- antimony thiophosphate (SbPS4) in P-1, cobalt substitutional on antimony, site 2i at 0.41 0.48 0.84: r²SCAN+rVV10 with HSE06 band edges (remark: further charges may be stable) (-1/0) level relative to the valence band maximum 1.18 eV, (-1/0) level's depth below the conduction band minimum 1.56 eV
- Cu2MgSe2 in P21: r2SCAN m_e*[010] 0.17 m_e, electron effective mass along a direction 18° from [101] 0.18 m_e, effective mass of electrons at an angle of 34° to the crystallographic a axis 0.37 m_e
- calcium oxalate (CaC2O4) in Pmna, conduction electrons: r²SCAN with spin–orbit coupling S at carrier concentration 1e+18 cm⁻³ and T = 300 K -732 uV/K, S at carrier concentration 1e+19 cm⁻³ and T = 300 K -534 uV/K, S at carrier concentration 1e+20 cm⁻³ and T = 300 K -337 uV/K, S at carrier concentration 1e+21 cm⁻³ and T = 300 K -148 uV/K
- RbKCdBr4 in P21/m: r²SCAN with spin–orbit coupling spin splitting ΔE_VB 0.00 meV, spin-splitting coefficient α_VB 0.00 eV Å, spin splitting of the conduction band 0.00 meV, SOC-induced spin-splitting parameter α (conduction band) 0.00 eV Å